First-principles data

(110) cubic Cr1 F6 Na1 Rb2 surface [Fm-3m, #225], 5.9 Å thick film by PBEsol -> net magnetic moment 0.30 μB per atom
monoclinic Br4 O1 Rb1 U1 [C2/m, #12] by r2SCAN+rVV10 -> net magnetic moment 0.00 μB per atom
monoclinic Al1 Cu1 F5 [C2/c, #15] by r2SCAN+U+rVV10 -> net magnetic moment 0.00 μB per atom
monoclinic Cs1 F8 Pu2 [C2/m, #12] by r2SCAN -> net magnetic moment 0.00 μB per atom